Computed values

Cd4S3Te [P3m1] by MACE-MPA-0 (machine-learned potential) => cell volume 230.1 Å³, number of atoms in the cell 8, volume per atom 28.76 Å³
ZrS2 [#137] by DFT (PBEsol) => unit cell volume (6 atoms) 120.0 Å³
TiTaRuPt [Pmmm] by DFT (PBE) => conventional cell volume 63.00 Å³, number of atoms in the cell 4, volume per atom 15.75 Å³
Ag3Ni3Sn2 [R3m] by PET-OMat-S (machine-learned potential) => volume of the conventional unit cell (hexagonal axes, 24 atoms) 386.5 Å³
Y2IrNi [#225] by DFT (PBEsol) => unit cell volume (16 atoms) 304.3 Å³
ZrGeSi4N8 [Pm] by GFN1-xTB (tight binding) => unit cell volume 167.5 Å³, number of atoms in the cell 14, volume per atom 11.97 Å³
CoCu2Ti [#99] by EAM (force field) (remark: doubtful: it relaxed to a cell whose proportions differ from the given one's by over 8%) => cell volume (4 atoms) 52.84 Å³
HgMn2O4 [#141] by r2SCAN+U => volume of the conventional unit cell (28 atoms) 344.1 Å³